Computed values

r²SCAN run on orthorhombic Sc4PS2 (space group #63) (remark: metallic, and in good metals electrons carry most of the heat) finished: ratio of bulk to shear moduli (K/G) = 2.01, speed of sound (longitudinal) = 6.93 km s⁻¹, transverse sound velocity = 3.79 km s⁻¹, average sound velocity = 4.23 km s⁻¹, Debye characteristic temperature = 475 K, minimum lattice thermal conductivity κ_min = 1.1 W m-1 K-1
r²SCAN+rVV10 run on C5H8FNO2 (space group P212121) finished: ratio of bulk to shear moduli (K/G) = 2.23, speed of sound (longitudinal) = 4.82 km s⁻¹, transverse sound velocity = 2.55 km s⁻¹, average sound velocity = 2.85 km s⁻¹, Debye characteristic temperature = 426 K, minimum lattice thermal conductivity κ_min = 1.4 W m-1 K-1
r²SCAN+U run on orthorhombic FeOF (space group #26) finished: ratio of bulk to shear moduli (K/G) = 2.31, speed of sound (longitudinal) = 7.17 km s⁻¹, transverse sound velocity = 3.76 km s⁻¹, average sound velocity = 4.20 km s⁻¹, Debye characteristic temperature = 563 K, minimum lattice thermal conductivity κ_min = 1.7 W m-1 K-1
r²SCAN run on La2Ru2B2C (space group C2/m) (remark: metallic, and in good metals electrons carry most of the heat) finished: ratio of bulk to shear moduli (K/G) = 2.30, speed of sound (longitudinal) = 4.95 km s⁻¹, transverse sound velocity = 2.59 km s⁻¹, average sound velocity = 2.90 km s⁻¹, Debye characteristic temperature = 337 K, minimum lattice thermal conductivity κ_min = 0.86 W m-1 K-1
r²SCAN run on Sc5MgZr4 (space group P4/mmm) (remark: metallic, and in good metals electrons carry most of the heat) finished: ratio of bulk to shear moduli (K/G) = 1.95, speed of sound (longitudinal) = 5.02 km s⁻¹, transverse sound velocity = 2.77 km s⁻¹, average sound velocity = 3.09 km s⁻¹, Debye characteristic temperature = 320 K, minimum lattice thermal conductivity κ_min = 0.71 W m-1 K-1
r²SCAN run on hexagonal Al9RhBa (space group #194) (remark: metallic, and in good metals electrons carry most of the heat) finished: ratio of bulk to shear moduli (K/G) = 2.03, speed of sound (longitudinal) = 5.73 km s⁻¹, transverse sound velocity = 3.12 km s⁻¹, average sound velocity = 3.48 km s⁻¹, Debye characteristic temperature = 389 K, minimum lattice thermal conductivity κ_min = 0.94 W m-1 K-1
r²SCAN+rVV10 run on monoclinic NH4SnSO4F (space group #14) finished: ratio of bulk to shear moduli (K/G) = 2.13, speed of sound (longitudinal) = 3.70 km s⁻¹, transverse sound velocity = 1.99 km s⁻¹, average sound velocity = 2.22 km s⁻¹, Debye characteristic temperature = 294 K, minimum lattice thermal conductivity κ_min = 0.85 W m-1 K-1
r²SCAN run on tetragonal PtFeNb14 (space group #123) (remark: metallic, and in good metals electrons carry most of the heat) finished: ratio of bulk to shear moduli (K/G) = 2.97, speed of sound (longitudinal) = 5.33 km s⁻¹, transverse sound velocity = 2.57 km s⁻¹, average sound velocity = 2.89 km s⁻¹, Debye characteristic temperature = 332 K, minimum lattice thermal conductivity κ_min = 0.87 W m-1 K-1
r²SCAN run on SrCu3Sn4O12 (space group Im-3) finished: ratio of bulk to shear moduli (K/G) = 2.03, speed of sound (longitudinal) = 6.92 km s⁻¹, transverse sound velocity = 3.77 km s⁻¹, average sound velocity = 4.21 km s⁻¹, Debye characteristic temperature = 557 K, minimum lattice thermal conductivity κ_min = 1.6 W m-1 K-1
r²SCAN+rVV10 run on vacancy-ordered double perovskite PtCs2Br6 finished: ratio of bulk to shear moduli (K/G) = 1.75, speed of sound (longitudinal) = 2.28 km s⁻¹, transverse sound velocity = 1.30 km s⁻¹, average sound velocity = 1.45 km s⁻¹, Debye characteristic temperature = 134 K, minimum lattice thermal conductivity κ_min = 0.26 W m-1 K-1
r²SCAN run on orthorhombic VCuLiO4 finished: ratio of bulk to shear moduli (K/G) = 1.98, speed of sound (longitudinal) = 6.31 km s⁻¹, transverse sound velocity = 3.47 km s⁻¹, average sound velocity = 3.86 km s⁻¹, Debye characteristic temperature = 532 K, minimum lattice thermal conductivity κ_min = 1.6 W m-1 K-1
r²SCAN run on tetragonal CdBaAsF (space group #129) finished: ratio of bulk to shear moduli (K/G) = 1.80, speed of sound (longitudinal) = 3.76 km s⁻¹, transverse sound velocity = 2.13 km s⁻¹, average sound velocity = 2.36 km s⁻¹, Debye characteristic temperature = 246 K, minimum lattice thermal conductivity κ_min = 0.54 W m-1 K-1